Computed values

[revTPSS] monoclinic BaN6Zr4 in P2/c: unit cell volume = 341.7 Å³, number of atoms in the cell = 22